ordered PbSe0.5Te0.5 [#166] by PBEsol → cell volume V (hexagonal axes) 369.9 Å³, number of atoms in the cell 12
Mg3N2 [#167] by LDA → cell volume V (hexagonal axes, 30 atoms) 347.6 Å³